1. rhombohedral GeSe: r2SCAN+rVV10 heat of formation -0.18 eV/atom; vs expt.: GeSe (Pnma): formation enthalpy = -50.3 kJ/mol (298.15 K, fluorine combustion calorimetry)
2. Ge1 Pt4 Si2 Sn1 Sr2 (space group P2<sub>1</sub>/m), 2/2 superlattice: GGA-PBEsol heat of formation -0.87 eV/atom
3. TaW3Se8 (space group Pmm2): optB88-vdW (remark: doubtful: it includes the strain energy of another functional's geometry) heat of formation -0.59 eV/atom
4. Mo1 S4 W1 (space group Pmma): HSE06+D3 heat of formation -0.94 eV/atom
5. As4 La2 Mn1 Pt3 (space group P-4m2), ferromagnetic: WC (remark: doubtful: it includes the strain energy of another functional's geometry) heat of formation -0.84 eV/atom
6. Ba1 Br2 Mg1 S2 Sr1 (space group Cmcm): AM05 (remark: doubtful: it includes the strain energy of another functional's geometry) heat of formation -2.05 eV/atom
7. Mo3 S6 Te2 Ti1 (space group P3m1): r2SCAN+D3(BJ) heat of formation -0.91 eV/atom
8. RbMg4AsP2 (space group P4/mmm): r2SCAN+rVV10 heat of formation -0.78 eV/atom
9. Ag1 Cd2 O6 Pu1 (space group R3): r2SCAN+U heat of formation -1.55 eV/atom
10. LaZrIn2 (space group P4/mmm): r²SCAN heat of formation -0.48 eV/atom
11. Sr4Ni3O10 (space group I4/mmm): r²SCAN heat of formation -1.94 eV/atom
12. Mg3 S1 Se2 Te1 Zn1 (space group Amm2): PET-OMAD-S (machine-learned potential) heat of formation -0.95 eV/atom